DFT results

Q: What does the study of adsorption in HSE06 (starting from r2SCAN's structures) give for the (11-20) face of rhombohedral HgGa4Sb4Te [R3m]?
A: The ΔE_ads(CO) at the HSE06 level is -0.27 eV.